Computed values

Task: estimate the DFT-r2SCAN result for RaNi₂GeP in P4/nmm, tetragonal.
Answer: unit-cell volume 202.7 Å³ and number of atoms in the cell 10